{"formula": "rock-salt HgSe", "xc": "r2SCAN meta-GGA", "nearest neighbours (Hg–Se) [Å]": 2.87}
{"formula": "TiO₂(110) [P4₂/mnm]/SnSe₂(0001) interface", "xc": "r²SCAN+rVV10", "work of separation [J/m²]": 0.283, "shortest distance across [Å]": 3.05, "interface dipole [eV]": -0.139}
{"formula": "tetragonal AgAl₂Cr", "sg": "P4/nmm, no. 129", "xc": "r2SCAN meta-GGA", "largest atomic moment [μB]": 2.26, "magnetisation [T]": 0.00, "size of the spin polarisation at Fermi level [%]": 0.00, "lead of parallel spins over the best other order [meV per magnetic atom]": -57}
{"formula": "tetragonal CaPPt₅", "sg": "P4/mmm, no. 123", "xc": "r2SCAN meta-GGA", "states at the Fermi level [per eV per atom]": 0.33}
{"formula": "AgMg₂Y", "case": "(110)-oriented slab, thickness ≈ 7 Å, Cd substituted for the outermost Mg", "xc": "optPBE-vdW", "density of states within about 0.2 eV of the Fermi level [states/eV per atom]": 0.811}
{"formula": "Tl2Ag2HfSe4", "sg": "C2/m", "xc": "r²SCAN+rVV10", "electron density of states mass [m_e]": 0.51, "effective density of conduction states at 300 K [per cm³]": 9.1e+18, "distance to the next conduction band [eV]": 0.51, "hole mass [m_e]": 0.70, "hole density of states mass [m_e]": 1.3, "effective density of valence states at 300 K [per cm³]": 3.8e+19}
{"formula": "Ta₂C(101̄0)/MoP₂(010) interface", "xc": "r²SCAN+rVV10", "work of separation [J/m²]": 5.32, "shortest distance across [Å]": 2.49, "contact potential [eV]": -0.53}
{"formula": "monoclinic AuCrSnTe₅", "sg": "P2₁/m, no. 11", "xc": "r²SCAN+rVV10", "formation energy [eV/atom]": -0.2}
{"formula": "monoclinic BrH₂IO₂Sr₂", "sg": "Cm, no. 8", "xc": "r2SCAN meta-GGA", "electrons per atom (filled shells, O 2p)": 5.2, "band centre from the valence band top (filled shells, O 2p) [eV]": -2.16, "electrons per atom (filled shells, H 1s)": 0.3, "band centre from the valence band top (filled shells, H 1s) [eV]": -4.89, "electrons per atom (filled shells, I 5p)": 5.7, "band centre from the valence band top (filled shells, I 5p) [eV]": -0.91}
{"formula": "tetragonal SeSnTe₂Tl₄", "sg": "I4/mcm, no. 140", "xc": "r²SCAN+rVV10", "density [g/cm³]": 8.71, "energy above competing phases [meV/atom]": 41, "cohesive energy [eV/atom]": 2.91, "states at Fermi level [per eV per atom]": 0.01}
{"formula": "monoclinic S₆Sr₂Tl₂U", "sg": "C2/m, no. 12", "xc": "r²SCAN+rVV10 shifted to the HSE06 gap", "calculated onset above band gap [eV]": 0.44, "onset of direct absorption at 10 per μm [eV]": 2.90, "direct absorption at 589 nm [per μm]": 0.00, "efficiency of an ideal solar cell 0.5 μm thick by direct absorption [%]": 8.7}
{"formula": "monoclinic AgGaS₃Zn", "sg": "Cm, no. 8", "xc": "r²SCAN+rVV10", "shear modulus [GPa]": 25, "Young's modulus [GPa]": 68}
{"formula": "KTaO3/NaTa0.25Nb0.75O3 on KTaO3(001)", "xc": "a dielectric-dependent hybrid+SOC", "hole barrier from the first layer into the second [eV]": -0.212, "calculated first layer's gap [eV]": 3.775, "calculated second layer's gap [eV]": 3.221}
{"formula": "monoclinic Pa₂Pb₃Se₈", "sg": "C2/m, no. 12", "xc": "r²SCAN+rVV10", "mean Bader charge (Pb) [e]": 0.96, "mean Bader charge (Pa) [e]": 2.13, "mean Bader charge (Se) [e]": -0.89}
{"formula": "cubic ordered ZnTe₀.₇₅Se₀.₂₅", "sg": "P4̄3m, no. 215", "case": "Se_Zn", "xc": "DD-RSH-CAM", "transition level above valence band (+2/+1) [eV]": 0.12, "transition level below conduction band (+2/+1) [eV]": 2.41, "transition level above valence band (+1/0) [eV]": 0.37, "transition level below conduction band (+1/0) [eV]": 2.16, "transition level above valence band (0/-2) [eV]": 1.73, "transition level below conduction band (0/-2) [eV]": 0.80}
{"formula": "trigonal Mg₂S₃Ta", "sg": "P3̄m1, no. 164", "xc": "WC", "remark": "doubtful: it includes the strain energy of another functional's geometry", "formation energy [eV/atom]": -1.1}
{"formula": "α-VIr", "sg": "Cmmm", "case": "-0.5% uniaxial strain along [100]", "xc": "r2SCAN meta-GGA", "calculated band gap [eV]": 0.0}
{"formula": "amorphous SiZnO3 on GaN", "xc": "r²SCAN with hybrid band edges", "remark": "a learned potential made the glass", "hole barrier [eV]": 1.506}
{"formula": "monoclinic AuCuI₄RbTl", "sg": "C2, no. 5", "case": "-0.5% [100] uniaxial strain", "xc": "HSE12s", "remark": "without LO-TO splitting", "highest zone-center phonon frequency [cm-1]": 237}
{"formula": "triclinic C₁₃H₃₂Br₂N₂O₂", "sg": "P1, no. 1", "xc": "r²SCAN+rVV10", "energy above hull [meV/atom]": 102, "cohesive energy [eV/atom]": 4.08, "density [g/cm³]": 1.54}
{"formula": "monoclinic AlAsCaO₅", "sg": "C2/c, no. 15", "xc": "HSE06 hybrid DFT", "calculated band gap [eV]": 5.0}
{"formula": "SrFe2OS2", "sg": "Pmmn", "xc": "r2SCAN meta-GGA", "Neel temperature [K]": 83, "mean field temperature [K]": 502, "Curie Weiss temperature [K]": -329}
{"formula": "orthorhombic Ni₃Rh₂", "sg": "Immm, no. 71", "case": "under biaxial strain of -1.5% in the (100) plane", "xc": "HSE06 hybrid DFT", "density of states within about 0.2 eV of the Fermi level [states/eV per atom]": 0.381, "spin polarisation near the Fermi level [%]": -44.49, "largest spin moment on one atom [μB]": 1.119, "energy relative to the unstrained cell [meV/atom]": -8.313, "mean in-plane stress, positive in tension [GPa]": -5.364}
{"formula": "tetragonal FeO₂", "sg": "P4₂nm, no. 102", "case": "+1.6% [100] uniaxial strain, lateral dimensions fixed", "xc": "HSE06 hybrid DFT", "largest spin moment on one atom [μB]": 1.897}
{"formula": "CsSc2F7", "sg": "Cmmm", "xc": "r²SCAN shifted to the HSE06 gap", "refractive index at 589 nm (along a)": 1.56, "refractive index at 589 nm (along b)": 1.54, "refractive index at 589 nm (along c)": 1.53}
{"formula": "trigonal As₃Ga₆N₂P", "sg": "P3m1, no. 156", "xc": "GGA-PBEsol", "calculated band gap [eV]": 0.0}
{"formula": "tetragonal HfPdTi", "sg": "P4/nmm, no. 129", "xc": "r2SCAN meta-GGA", "absorption of a small sphere in water (400 to 700 nm) [μm²/μm³]": 15, "absorption of a small sphere in water (700 to 1350 nm) [μm²/μm³]": 4.0}
{"formula": "monoclinic P₂ScSe₇Tl", "sg": "C2, no. 5", "xc": "r²SCAN+rVV10", "formation energy [eV/atom]": -0.6}
{"formula": "monoclinic Ni₂RhTe₃", "sg": "P2₁/m, no. 11", "xc": "r²SCAN+rVV10", "sizes of spin moments (with spin-orbit coupling, Rh) [μB]": 0.16}
{"formula": "orthorhombic Ge₃N₂O₃", "sg": "Cmcm, no. 63", "xc": "HSE06 hybrid DFT", "volume [Å³/atom]": 11}
{"formula": "tetragonal CuPd₆W", "sg": "P4/mmm, no. 123", "xc": "r2SCAN meta-GGA", "elastic constant (C11) [GPa]": 330, "elastic constant (C12) [GPa]": 110, "elastic constant (C13) [GPa]": 173, "elastic constant (C33) [GPa]": 295, "elastic constant (C44) [GPa]": 127, "elastic constant (C66) [GPa]": 42.3}
{"formula": "orthorhombic ordered Cs₂AuP₀.₅Sb₀.₅", "sg": "Amm2, no. 38", "xc": "r2SCAN meta-GGA", "remark": "without LO-TO splitting", "highest zone-center phonon frequency [cm-1]": 300}